Fm-3m CaO(100) on Pnma Cd2GeAs4(001)
functional: r2SCAN+rVV10
work of separation W_sep: 0.329 J m-2
minimum interfacial distance: 3.08 Å
interface dipole potential: -0.382 eV

ScZr4N4 (space group I4/m)
functional: r2SCAN
elastic tensor component C16: 3.3 GPa

La3Ga5HfO14 (space group P321)
functional: r2SCAN
wavenumber of the most intense infrared band: 500 cm-1
maximum IR mode intensity: 2293 km/mol
total infrared absorption intensity: 16960 km/mol
highest LO frequency of the IR-active modes: 747 cm-1

MnUO4 (space group Imma)
functional: the RPA on the spins' coupling (on r2SCAN+U's orbitals)
remark: too small to rank the orders
E_AFM − EFM (RPA): 0.0 meV per magnetic atom

K2CaZr(C2O4)4·8H2O (space group I-4)
functional: r2SCAN and r2SCAN+rVV10
remark: signs depend on the cell's orientation
optical-phonon contribution to the Pockels tensor element r13: -0.27 pm/V
optical-phonon contribution to the Pockels tensor element r51: -0.23 pm/V
optical-phonon contribution to the Pockels tensor element r41: 0.01 pm/V
optical-phonon contribution to the Pockels tensor element r63: 0.02 pm/V

HfTa2Co9 (space group R-3m)
functional: r2SCAN
ΔEf: -0.09 eV per atom

Ca2CuFeO3S (space group P4/nmm)
functional: r2SCAN
net magnetization: 0.00 μB/atom

AgMnF6 (space group P-1)
functional: r2SCAN+U
μ_0M_s: 0.23 T